Calculated properties

r²SCAN+SOC predicts that holes in Cu2BeSiSe4 (space group I-42m) (remark: The undoped crystal's own electrons and holes change the coefficient by 10 μV/K or more up to 10¹⁸ per cm³ at 900 K, and the second set's often at heavier doping and lower temperature too. Those values hang on the gap, and on giving electrons and holes the same relaxation time. r2SCAN usually makes a gap too narrow. HSE06 gives these bands a gap of 1.63 eV) has a peak τ-scaled power factor σS²/τ at 300 K of 8.9 ×10¹⁰ W/(m K² s), a peak τ-scaled power factor σS²/τ at 600 K of 33 ×10¹⁰ W/(m K² s) and a peak τ-scaled power factor σS²/τ at 900 K of 58 ×10¹⁰ W/(m K² s).
DFT (PBEsol) predicts that Ge replacing In (14-fold site) in ZrTiPd<sub>2</sub>Cu<sub>2</sub>In<sub>2</sub> (space group No. 115) (1 of 8 replaced) has a substitutional energy of 0.04 eV.